{"compound": "cubic Zr3CoAl2C", "space_group": "Fd-3m, cubic", "method": "DFT-r2SCAN", "K_0 [GPa]": 160}
{"compound": "cubic Mg2AgAu", "space_group": "Fm-3m, cubic", "method": "DFT-r2SCAN", "K_0 [GPa]": 83}
{"compound": "tetragonal ordered NbW0.2Mo0.8", "space_group": "P4/mmm, tetragonal", "method": "DFT-HSE06", "K_0 [GPa]": 240}
{"compound": "cubic Sc7Sb", "space_group": "Fm-3m, cubic", "method": "DFT-r2SCAN", "K_0 [GPa]": 61}
{"compound": "tetragonal TiV2Mo5", "space_group": "I4/mmm, tetragonal", "method": "DFT-r2SCAN", "K_0 [GPa]": 235}
{"compound": "orthorhombic V2Rh5Ir", "space_group": "Amm2, orthorhombic", "method": "DFT-r2SCAN", "K_0 [GPa]": 291}
{"compound": "V2Ru5Si", "space_group": "Pbam", "method": "DFT-r2SCAN", "K_0 [GPa]": 289}
{"compound": "rhombohedral Mg13Ir3", "space_group": "R-3c, rhombohedral", "method": "DFT-r2SCAN", "K_0 [GPa]": 65}
{"compound": "tetragonal W5RuIr4", "space_group": "P4/mmm, tetragonal", "method": "DFT-r2SCAN", "K_0 [GPa]": 354}
{"compound": "monoclinic MnV2S4", "space_group": "C2/m, monoclinic", "method": "DFT-r2SCAN", "K_0 [GPa]": 75}
{"compound": "tetragonal Sc2VInC", "space_group": "P4/mmm, tetragonal", "method": "DFT-r2SCAN", "K_0 [GPa]": 114}
{"compound": "SrY5Mg6", "space_group": "Immm", "method": "DFT-r2SCAN", "K_0 [GPa]": 39}